According to r²SCAN+U, NpSr2KBr8 (P2/m, no. 10) has a net spin moment of 0.33 μB per atom.

According to r²SCAN+rVV10, Hg3Nb2SO4F10 (Fdd2, no. 43) has an electron mass parallel to the a-axis of 2.8 m_e, an electron effective mass along [010] of 3.0 m_e and an effective mass of electrons along the crystallographic c axis of 14 m_e.